Simulation summary

With r2SCAN+rVV10, we obtain for melt-quenched amorphous O$_{0.5714}$Zn$_{0.2857}$Sn$_{0.1429}$ (remark: a learned potential made the glass; this method failed its lab check; its conductivities tend to be low) an Allen–Feldman κ at 600 K of 0.906 W m-1 K-1.